First-principles data

r2SCAN+rVV10 shifted to the HSE06 gap predicts that C4H5ErN2O7S in P2_1/c, no. 14 has an index of refraction for b-polarized light (589 nm) of 1.61, a n at 589 nm along the indicatrix axis 32° from the crystallographic c axis of 1.79 and a refractive index for 589 nm light polarised at an angle of 50° to the a-axis of 1.83.
r2SCAN shifted to the HSE06 gap gives Bi16O25 in I-42m, no. 121 a refractive index perpendicular to the c axis at 589 nm of 2.43 and a refractive index n in the crystallographic c direction at λ = 589 nm of 2.53.
r2SCAN+U shifted to the HSE06 gap gives Fr2AgCoF6 in Immm, no. 71 a refractive index at 589 nm for light polarized along a of 1.76, an index of refraction for b-polarized light (589 nm) of 1.76 and a refractive index n in the crystallographic c direction at λ = 589 nm of 1.82.
r2SCAN shifted to the HSE06 gap predicts that chalcopyrite MgSiAs2 in I-42d, no. 122 has a refractive index perpendicular to the c axis at 589 nm of 3.28 and a refractive index n in the crystallographic c direction at λ = 589 nm of 3.36.
r2SCAN shifted to the HSE06 gap+SOC gives YPoI in Pmmn, no. 59 a refractive index at 589 nm for light polarized along a of 3.47, an index of refraction for b-polarized light (589 nm) of 4.04 and a refractive index n in the crystallographic c direction at λ = 589 nm of 2.86.
r2SCAN+rVV10 shifted to the HSE06 gap predicts that BaSrAsI in R3m, no. 160 has a refractive index perpendicular to the c axis at 589 nm of 2.85 and a refractive index n in the crystallographic c direction at λ = 589 nm of 2.74.
r2SCAN+rVV10 shifted to the HSE06 gap gives C6H4CdN6O8Pb2 in C2/c, no. 15 an index of refraction for b-polarized light (589 nm) of 1.81, a refractive index at 589 nm normal to the ab plane of 2.01 and a refractive index at 589 nm for light polarized along a of 2.07.
r2SCAN shifted to the HSE06 gap predicts that CsRbK2V2O7 in C2/m, no. 12 has a n at 589 nm along the indicatrix axis 43° from the crystallographic c axis of 1.73, an index of refraction for b-polarized light (589 nm) of 1.81 and a refractive index for 589 nm light polarised at an angle of 29° to the a-axis of 1.83.
r2SCAN+rVV10 shifted to the HSE06 gap predicts that Dy2SiAt2 in R-3m, no. 166 has a refractive index perpendicular to the c axis at 589 nm of 1.92 and a refractive index n in the crystallographic c direction at λ = 589 nm of 3.47.
r2SCAN shifted to the HSE06 gap predicts that K3NaP2O7 in C222_1, no. 20 has a refractive index at 589 nm for light polarized along a of 1.53, an index of refraction for b-polarized light (589 nm) of 1.53 and a refractive index n in the crystallographic c direction at λ = 589 nm of 1.52.
r2SCAN+rVV10 shifted to the HSE06 gap predicts that TlZrPS5 in P-1, no. 2 has a refractive index for 589 nm light polarised at an angle of 12° to the a-axis of 2.52, a n at 589 nm along the indicatrix axis 22° from the crystallographic c axis of 2.64 and a RI (λ = 589 nm, close to the ac-plane normal) of 2.73.
r2SCAN+U shifted to the HSE06 gap gives SrNiCo2F8 in P2/m, no. 10 a refractive index for 589 nm light polarised at an angle of 20° to the a-axis of 1.51, a n at 589 nm along the indicatrix axis 21° from the crystallographic c axis of 1.53 and an index of refraction for b-polarized light (589 nm) of 1.54.
r2SCAN shifted to the HSE06 gap predicts that LiCa2NpN4 in I4/mmm has a refractive index perpendicular to the c axis at 589 nm of 3.27 and a refractive index n in the crystallographic c direction at λ = 589 nm of 2.81.
r2SCAN+rVV10 shifted to the HSE06 gap gives PdIBr4 in P-1 a refractive index for 589 nm light polarised at an angle of 33° to the a-axis of 3.20, a n at 589 nm along the indicatrix axis 17° from the crystallographic c axis of 3.67 and a refractive index for 589 nm light polarised at an angle of 40° to the b-axis of 4.33.
r2SCAN+rVV10 shifted to the HSE06 gap gives C5H16N2O11S2U in P-1, no. 2 an index of refraction at 589 nm approximately perpendicular to the bc-plane of 1.66, a refractive index for 589 nm light polarised at an angle of 22° to the b-axis of 1.70 and a n at 589 nm along the indicatrix axis 40° from the crystallographic c axis of 1.71.
r2SCAN+rVV10 shifted to the HSE06 gap predicts that CsIn4Cl5 in C2/m, no. 12 has a n at 589 nm along the indicatrix axis 45° from the crystallographic c axis of 2.25, an index of refraction for b-polarized light (589 nm) of 2.27 and a refractive index for 589 nm light polarised at an angle of 17° to the a-axis of 2.29.
r2SCAN shifted to the HSE06 gap predicts that Li6US6 in R-3m, no. 166 has a refractive index perpendicular to the c axis at 589 nm of 2.37 and a refractive index n in the crystallographic c direction at λ = 589 nm of 2.34.
r2SCAN+rVV10 shifted to the HSE06 gap predicts that C10H12MnO4P in P-1, no. 2 has a refractive index for 589 nm light polarised at an angle of 64° to the b-axis of 1.84, a refractive index for 589 nm light polarised at an angle of 35° to the b-axis of 1.86 and a refractive index for 589 nm light polarised at an angle of 24° to the a-axis of 1.89.
r2SCAN shifted to the HSE06 gap gives GeS in P4_2/mnm, no. 136 a refractive index perpendicular to the c axis at 589 nm of 4.98 and a refractive index n in the crystallographic c direction at λ = 589 nm of 6.42. Measurements on GeS (Pnma) find a refractive index of 3.267 (at 589 nm) and a refractive index of 3.5 (single crystal, 298 K, zero-frequency limit, electronic part only).
r2SCAN shifted to the HSE06 gap predicts that Sr3Ga3N5 in P-1, no. 2 has a refractive index for 589 nm light polarised at an angle of 12° to the b-axis of 2.39, a n at 589 nm along the indicatrix axis 38° from the crystallographic c axis of 2.43 and a refractive index for 589 nm light polarised at an angle of 7° to the a-axis of 2.44.
r2SCAN+rVV10 shifted to the HSE06 gap predicts that K3La2ScS6 in C2/m, no. 12 has a refractive index at 589 nm normal to the ab plane of 2.18, an index of refraction for b-polarized light (589 nm) of 2.34 and a refractive index at 589 nm for light polarized along a of 2.34.
r2SCAN+U shifted to the HSE06 gap predicts that Mn3O2F4 in Pmn2_1, no. 31 has a refractive index at 589 nm for light polarized along a of 2.03, an index of refraction for b-polarized light (589 nm) of 2.00 and a refractive index n in the crystallographic c direction at λ = 589 nm of 3.15.
r2SCAN shifted to the HSE06 gap predicts that BaIrTeO6 in P312, no. 149 has a refractive index perpendicular to the c axis at 589 nm of 2.32 and a refractive index n in the crystallographic c direction at λ = 589 nm of 1.93.
r2SCAN+rVV10 shifted to the HSE06 gap predicts that ordered Hf0.5Zr0.5S2 in C2/m, no. 12 has a RI (589 nm, ⊥ bc plane) of 2.77, an index of refraction for b-polarized light (589 nm) of 3.39 and a refractive index n in the crystallographic c direction at λ = 589 nm of 3.40.